Calculated properties

monoclinic Cs₃KSb₂O₅ [#8] by HSE06 → calculated bandgap 4.0 eV
monoclinic Ca₂Fe₂P₂N [#12] by r2SCAN → band-gap shift per unit pressure -36.3 meV/GPa, calculated volumetric deformation potential of the energy gap 2.73 eV, calculated slope of the minimum direct gap vs. ln(V/V_0) 2.69 eV, slope of ln(magnetic moment) vs. ln(volume) 0.77, bulk modulus 75.2 GPa
tetragonal TiCo₃Ir₂Al₂ [#115] by r2SCAN + SOC → Ir orbital magnetic moment (spin quantization axis along a) 0.020 μB
orthorhombic SrCaPtGa [#38] by r2SCAN → energy width ΔE of the hyperbolic window 0.00 eV, absorptive part ε_2 of the interband dielectric function averaged from 800 to 2500 nm 25
monoclinic WSi₂O₆ [#15] by r2SCAN+U → Λ_50 (r2SCAN+U phonon BTE, 300 K) 17.0 nm, relative weight of four-phonon processes in the scattering of heat-conducting phonons at 300 K (r2SCAN+U Boltzmann transport) 14.0 %, normalised phonon thermal conductivity κ_ph/κ_ph,bulk at grain size d = 50 nm and T = 300 K (r2SCAN+U) 68 %
monoclinic C₅H₆CoO₄ [#13] by HSE06 → calculated direct gap E_g^dir 5.19 eV
monoclinic SnTiBr₆ [#12] by rev-vdW-DF2 → heat of formation -1.3 eV per atom
tetragonal Pt₁₂Ga₃Sn [#123] by r2SCAN → density of states at the Fermi energy including spin-orbit interaction 0.47 per eV per atom
monoclinic Pb₂O₃ (dilead trioxide) [#14] by r2SCAN → orientation-averaged linear expansion coefficient α(300 K) 7.1 ×10⁻⁶ K⁻¹, mean CLTE, 300 K to 1000 K 8.0 ×10⁻⁶ K⁻¹, coefficient of thermal expansion at 300 K in the full quasiharmonic approximation 7.4 ×10⁻⁶ K⁻¹, mean Gruneisen coefficient γ(300 K) 0.71, thermal pressure coefficient at 300 K 1.6 MPa/K, zero-point lattice expansion ΔV/V 0.47 % of volume
rhombohedral Co₂Cu₅Al [#166], +1.5% uniaxial strain along [0001], other dimensions held by PBEsol → average DOS within approximately ±0.2 eV of the Fermi level 0.628 states/eV per atom, spin polarization around the Fermi energy -44.74 %, maximum spin magnetic moment on a single atom 1.597 μB, strain energy E_s 2.342 meV per atom, σ_uniaxial (tensile > 0) 4.281 GPa
β-manganese monoboride by LDA → magnetization M 0.8 Bohr magnetons per atom [measured: saturation moment per atom 0.915 μB (FeB type)]
monoclinic La₂ScTiS₆ [#14] by r2SCAN shifted to the HSE06 gap → calculated absorption threshold measured from the band-gap energy 0.05 eV, optical absorption edge at 10 μm⁻¹ (direct transitions only) 2.03 eV, absorption coefficient at 589 nm from direct transitions 13 per μm, ideal PCE at 0.5 μm absorber thickness (direct transitions only) 22.6 %
monoclinic MgZn₂Te₃ [#9], n-type conduction by r2SCAN + SOC → largest ratio of power factor to scattering time at 300 K with a thermopower of at least 100 μV/K in magnitude 1.5 ×10¹⁰ W/(m K² s), largest ratio of power factor to scattering time at 600 K with a thermopower of at least 100 μV/K in magnitude 27 ×10¹⁰ W/(m K² s)
orthorhombic FeWO₄ (ferrous tungstate) [#65] by r2SCAN+U → distance to the convex hull 79 meV per atom, theoretical density 7.67 g/cm3 [measured: FeWO4 (ferberite, P2/c): density 7.518 g/cm³ (single crystal, X-ray density)]
AcRuSiH [P4/nmm] by r2SCAN → PDOS(E_F) of actinium 6d orbitals per eV per atom of Ac 0.34, PDOS(E_F) of actinium 5f orbitals per eV per atom of Ac 0.071, PDOS(E_F) of ruthenium 4d orbitals per eV per atom of Ru 0.30, PDOS(E_F) of silicon 3p orbitals per eV per atom of Si 0.21, PDOS(E_F) of hydrogen 1s orbitals per eV per atom of H 0.022
orthorhombic Hf₃InN [#63] by r2SCAN → theoretical density 12.47 g/cm3, signed distance to the hull of all other phases (positive above) -32 meV per atom, atomization energy per atom 6.22 eV per atom, density of states at the Fermi energy 0.41 per eV per atom
tetragonal Zr₃GeO₈(001)/t-HfO₂(001) interface by r2SCAN+rVV10 with HSE06 band edges → valence band lineup (Zr₃GeO₈ measured from HfO₂) 0.00 eV, conduction band lineup (Zr₃GeO₈ measured from HfO₂) -0.59 eV
hexagonal PtPd₅ [#187] by PBEsol → average DOS within approximately ±0.2 eV of the Fermi level 2.244 states/eV per atom, G_VRH 49.98 GPa, Young's modulus (Voigt–Reuss–Hill average) 139.2 GPa, elastic stiffness c11 308.8 GPa, elastic stiffness c12 196.8 GPa, elastic stiffness c13 155.3 GPa
Ta5WAs2 [Immm] by r2SCAN → unscreened Drude ħω_p 3.79 eV, smallest eigenvalue of the unscreened plasma frequency tensor 2.76 eV, energy of the lowest plasmon mode 21.95 eV, solar absorptance α_s (opaque) 43 %, luminous transmittance T_lum for a 10 nm thin film 20 %, energy width ΔE of the hyperbolic window 0.00 eV
Sr4CaTe5 [I4/mmm] by r2SCAN+rVV10 → single-crystal elastic constant C11 67.2 GPa, single-crystal elastic constant C12 33.6 GPa, single-crystal elastic constant C13 11.2 GPa, single-crystal elastic constant C33 90.2 GPa, single-crystal elastic constant C44 16.9 GPa, single-crystal elastic constant C66 39.4 GPa
tetragonal Ba₂Zn₇Ga [#115] by r2SCAN → density of electronic states at ε_F 0.66 per eV per atom
trigonal ZnSiF₆ (zinc fluosilicate) [#163] by r2SCAN → single-crystal elastic constant C11 88.8 GPa, single-crystal elastic constant C12 18.8 GPa, single-crystal elastic constant C13 29.6 GPa, single-crystal elastic constant C33 144 GPa, single-crystal elastic constant C44 47.1 GPa, single-crystal elastic constant C15 -11.7 GPa
rhombohedral YCoH₆ [#166] by rVV10 → V/N 8 A^3/atom
orthorhombic MoRuCoSi₃ [#25] by PET-OMat-S (machine-learned potential) → G_VRH 66.02 GPa, Young's modulus (Voigt–Reuss–Hill average) 176.1 GPa, Voigt-Reuss-Hill Poisson ratio ν_VRH 0.334, polycrystalline longitudinal elastic wave velocity v_l 6.437 km/s, v_t (polycrystal) 3.217 km/s, elastic Debye temperature θ_D 438.0 K